Calculated properties

r²SCAN run on UAsP (P4/nmm, #129), (100) surface, UAsP-terminated, with UAsP beneath finished: site-projected magnetic moment of the outermost U atoms = 1.93 Bohr magnetons
r2SCAN+U run on ilmenite-type CoTiO₃, (101̄4) surface, O-terminated, with 2 O beneath finished: site-projected magnetic moment of the outermost Co atoms = 2.53 Bohr magnetons
r²SCAN run on MnRu₆Si₅ (Cmmm, #65), (010) surface, Ru₂Si₂-terminated, with MnRu₂Si beneath finished: site-projected magnetic moment of the outermost Mn atoms = 3.17 Bohr magnetons
r²SCAN run on BaCrS2 (P4/nmm), (100) surface, ending in BaCrS2 over BaCrS2 finished: site-projected magnetic moment of the outermost Cr atoms = 3.44 Bohr magnetons